| formula | space group | theory | remark | net magnetic moment [μB/formula unit] |
|---|---|---|---|---|
| TaMo3S5Se3 | P3m1 | r2SCAN+rVV10 | doubtful; another spin order may be lower | 0.74 |